Formula	Space group	Theory	Barycentre of the filled part of the Te 5p band referenced to the valence band edge E_v [eV]	Se 4p orbital occupancy per atom	Barycentre of the filled part of the Se 4p band referenced to the valence band edge E_v [eV]
In4Te3Se	Pmn21	r2SCAN+rVV10	-2.77	4.5	-3.17